Simulation summary

| Compound | Space group | Case | Theory | Remark | ΔHf (EF = E_VBM + Eg/2) [eV] |
|---|---|---|---|---|---|
| monoclinic YSiSe3 | P2_1/c | point defect V_Se, site 4e at 0.28 0.69 0.93, in the growth that favours it most | r2SCAN with HSE06 band edges | further charges may be stable | 1.61 |
| orthorhombic ZrCa2O4 | Pbam | point defect La_Ca, in the growth that favours it most | r2SCAN with HSE06 band edges | further charges may be stable | -1.24 |
| Cu2CdSiSeS3 | Cm | Cu vacancy, in the growth that favours it most | r2SCAN with HSE06 band edges | - | 0.26 |
| tetragonal Ag2CaO4 | I4_1/a | point defect H_i, in equilibrium with the phases into which the crystal would decompose | r2SCAN with HSE06 band edges | further charges may be stable | 0.46 |
| β-bismuth oxide | - | point defect Pb_Bi, in the growth that favours it most | r2SCAN with HSE06 band edges | - | 0.80 |
| monoclinic indium(III) selenide | Cc | point defect Se_In, site 4a at 0.03 0.26 0.5, in the growth that favours it most | r2SCAN+rVV10 with HSE06 band edges | further charges may be stable | 1.14 |
| rhombohedral AlZnSbTe | R3m | point defect Fe_Zn, in the growth that favours it most | r2SCAN+rVV10 with HSE06 band edges | - | 1.02 |
| Ta2Pd3Se8 | Pbam | W on Ta's site, in the growth that favours it most | r2SCAN with HSE06 band edges | - | 0.39 |
| orthorhombic Ba2Ge | Pnma | point defect Li_i, in the growth that favours it most | r2SCAN with HSE06 band edges | - | 0.49 |
| orthorhombic ZnSr2P2 | Ibam | point defect V_P, in the growth that favours it most | r2SCAN+rVV10 with HSE06 band edges | further charges may be stable | 0.97 |
| monoclinic Sn2CdCaSe4 | P2/m | point defect N_Se, site 2m at 0.26 0 0.76, in the growth that favours it most | r2SCAN+rVV10 with HSE06 band edges | - | 2.46 |
| tetragonal ordered Cd0.5Zn0.5Se | I-42d | point defect F_Se, in the growth that favours it most | r2SCAN+rVV10 with HSE06 band edges | - | 0.88 |